Calculations on orthorhombic Sc$_{3}$O$_{4}$I [Cmcm, orthorhombic] with r2SCAN yield an energy above hull of 77 meV/atom, a cohesive energy of 6.47 eV/atom, a density of 4.61 g/cm³ and a formation energy with spin-orbit coupling of -3.383 eV/atom.
With r²SCAN+rVV10, we obtain for monoclinic Li$_{3}$CePa$_{2}$Te$_{6}$ [C2/m, monoclinic] an energy above hull of 45 meV/atom, a cohesive energy of 4.33 eV/atom, a density of 6.53 g/cm³ and a formation energy with spin-orbit coupling of -1.161 eV/atom.
Calculations on monoclinic SrLaAuS$_{3}$ [P2$_{1}$/m, monoclinic] with r²SCAN+rVV10 yield an energy above hull of 120 meV/atom, a cohesive energy of 5.00 eV/atom, a density of 5.77 g/cm³ and a formation energy with spin-orbit coupling of -1.798 eV/atom.
With r²SCAN+U, we obtain for K2VO(P2O7) [P4bm] an energy above hull of 2 meV/atom and a density of 2.85 g/cm³.
Calculations on W₂CuYO₈ [P2/c, #13] with r2SCAN yield an energy above hull of 16 meV/atom, a cohesive energy of 6.35 eV/atom, a density of 7.35 g/cm³ and a formation energy with spin-orbit coupling of -2.454 eV/atom.
Calculations on trigonal Ba$_{2}$NiPtO$_{6}$ [P-3m1, trigonal] with r²SCAN+U yield an energy above hull of 14 meV/atom, a density of 7.25 g/cm³ and a formation energy with spin-orbit coupling of -1.845 eV/atom.
Calculations on Cs2Cd3I8 [Cm] with r²SCAN+rVV10 yield an energy above hull of 18 meV/atom, a cohesive energy of 2.36 eV/atom, a density of 4.59 g/cm³ and a formation energy with spin-orbit coupling of -1.024 eV/atom.
Calculations on trigonal CsSnVBr$_{6}$ [P312, trigonal] with r²SCAN+U+rVV10 yield an energy above hull of 90 meV/atom, a density of 3.80 g/cm³ and a formation energy with spin-orbit coupling of -1.176 eV/atom.
With r²SCAN+rVV10, we obtain for CsMnS2 [C2/c] an energy above hull of 39 meV/atom, a cohesive energy of 3.79 eV/atom and a density of 3.48 g/cm³.
Calculations on triclinic C$_{6}$H$_{13}$NO$_{3}$ [P-1, triclinic] with r²SCAN+rVV10 yield an energy above hull of 134 meV/atom, a cohesive energy of 4.32 eV/atom and a density of 1.35 g/cm³.
With r²SCAN+U+rVV10, we obtain for monoclinic Cs$_{2}$VCl$_{4}$F$_{2}$ [C2/m, monoclinic] an energy above hull of 2 meV/atom and a density of 3.57 g/cm³.
With r²SCAN+rVV10, we obtain for FrZnCmS3 [Cmcm] an energy above hull of 0.0 meV/atom, a density of 6.19 g/cm³, a net moment of 0.00 μB per formula unit and a formation energy with spin-orbit coupling of -1.674 eV/atom.
Calculations on monoclinic BaP$_{2}$ [C2/m, monoclinic] with r²SCAN+rVV10 yield an energy above hull of 134 meV/atom, a cohesive energy of 3.99 eV/atom and a density of 3.46 g/cm³.
With r²SCAN+rVV10, we obtain for triclinic KTe$_{2}$F$_{9}$ [P-1, triclinic] an energy above hull of 0.0 meV/atom, a cohesive energy of 3.63 eV/atom, a density of 4.21 g/cm³ and a formation energy with spin-orbit coupling of -2.464 eV/atom.
With r²SCAN+rVV10, we obtain for triclinic TlSb$_{2}$Cl$_{7}$ [P-1, triclinic] an energy above hull of 3 meV/atom, a cohesive energy of 2.84 eV/atom, a density of 3.99 g/cm³ and a formation energy with spin-orbit coupling of -1.102 eV/atom.
Calculations on monoclinic BiAlCl$_{6}$ [P2$_{1}$/c, monoclinic] with r²SCAN+rVV10 yield an energy above hull of 12 meV/atom, a cohesive energy of 3.30 eV/atom, a density of 3.28 g/cm³ and a formation energy with spin-orbit coupling of -1.481 eV/atom.
Calculations on tetragonal Ra$_{2}$HfSe$_{4}$ [I4/mmm, tetragonal] with r²SCAN+rVV10 yield an energy above hull of 0.0 meV/atom, a cohesive energy of 4.99 eV/atom, a density of 7.03 g/cm³ and a formation energy with spin-orbit coupling of -2.007 eV/atom.
With r2SCAN, we obtain for tetragonal Rb$_{2}$TcClF$_{5}$ [I4mm, tetragonal] an energy above hull of 40 meV/atom, a cohesive energy of 4.13 eV/atom and a density of 3.72 g/cm³.
Calculations on C14H18N2O3S [P-1] with r²SCAN+rVV10 yield an energy above hull of 151 meV/atom, a cohesive energy of 4.75 eV/atom and a density of 1.38 g/cm³.
With r2SCAN, we obtain for monoclinic KTlGe$_{2}$O$_{6}$ [C2/c, monoclinic] an energy above hull of 22 meV/atom, a cohesive energy of 4.39 eV/atom, a density of 5.76 g/cm³ and a formation energy with spin-orbit coupling of -1.610 eV/atom.
Calculations on monoclinic Ag$_{2}$ZrI$_{8}$ [C2/m, monoclinic] with r²SCAN+rVV10 yield an energy above hull of 60 meV/atom, a cohesive energy of 2.70 eV/atom, a density of 4.95 g/cm³ and a formation energy with spin-orbit coupling of -0.509 eV/atom.
With r2SCAN, we obtain for orthorhombic Li$_{2}$AgCl$_{3}$ [Fdd2, orthorhombic] an energy above hull of 19 meV/atom, a cohesive energy of 3.23 eV/atom and a density of 2.84 g/cm³.
With r²SCAN+rVV10, we obtain for monoclinic CaPb$_{2}$SnBr$_{8}$ [P2/m, monoclinic] an energy above hull of 41 meV/atom, a cohesive energy of 3.25 eV/atom, a density of 4.83 g/cm³ and a formation energy with spin-orbit coupling of -1.218 eV/atom.
With r2SCAN, we obtain for trigonal KAgTeF$_{6}$ [P3, trigonal] an energy above hull of 49 meV/atom, a cohesive energy of 3.46 eV/atom, a density of 4.60 g/cm³ and a formation energy with spin-orbit coupling of -2.202 eV/atom.